First-principles data

ZnS0.125Se0.375Te0.5/InP on InP(110) by HSE06 + SOC → hole barrier from the first layer into the second 0.030 eV, calculated first layer's gap 1.891 eV, calculated second layer's gap 1.384 eV